We ran r2SCAN+rVV10 on RaLaAgTe3 (Cmcm, #63) and found that its formation energy from the elements is -1.54 eV/atom.
As measured, HBO2 (phase not stated) has a formation enthalpy of -794.25 kJ/mol (298.15 K). We ran r2SCAN+U on metaboric acid (HBO2) (R-3m, #166) and found that its formation energy from the elements is -1.37 eV/atom.
When TlCaBrCl2 (Cmcm) is calculated with r2SCAN+rVV10, the formation energy from the elements is -2.05 eV/atom.
We ran TPSS on Cd2Mn2SSe3 (P1, #1) (remark: doubtful: it includes the strain energy of another functional's geometry) and found that its formation energy from the elements is -0.54 eV/atom.
In the lab, TiB (orthorhombic, Pnma) shows a formation enthalpy of -160.2 kJ/mol (298 K). When titanium monoboride (TiB) (I4_1/amd, #141) is calculated with MACE-MPA-0 (machine-learned potential), the formation energy from the elements is -0.86 eV/atom.
We ran r2SCAN+D3(BJ) on C4H6N10 (P21/c) and found that its formation energy from the elements is -0.01 eV/atom.
When Ba3Ag4Ga4 (Immm) is calculated with r2SCAN, the formation energy from the elements is -0.31 eV/atom.
We ran PET-OMAD-S (machine-learned potential) on MoIrZn (P4mm, #99) and found that its formation energy from the elements is -0.18 eV/atom.